crystal	space group	theory	cohesive energy E_c including the spin-orbit interaction [eV per atom]
K3OsO4(OH)2	P21/m	r²SCAN	4.16